DFT results

- monoclinic AgC$_{12}$N$_2$H$_8$Cl in C2: r²SCAN+rVV10 and r²SCAN maximum thin-film energy harvesting figure of merit 0.28 GPa